DFT results

Q: What does r2SCAN give for orthorhombic UNp2O6 (space group Immm, No. 71)?
A: The theoretical minimum direct band gap is 0.41 eV and the theoretical band gap with SOC is 0.31 eV.

Q: What does HSE06 give for orthorhombic Ge3Se4 (space group P212121, No. 19)?
A: The theoretical minimum direct band gap is 1.21 eV and the theoretical band gap with SOC is 1.03 eV.

Q: What does r2SCAN+rVV10 give for EuLuAgTe3 (space group Cmcm)?
A: The theoretical minimum direct band gap is 0.33 eV and the theoretical band gap with SOC is 0.13 eV.

Task: estimate the LC-ωPBE result for orthorhombic Na2ZnSn2S6 (space group Fdd2, No. 43) (structure from r2SCAN with the rVV10 vdW correction).
Answer: theoretical minimum direct band gap 7.81 eV
In experiments on Na2ZnSn2S6 (Fdd2), the band gap is 2.71 eV (orthorhombic).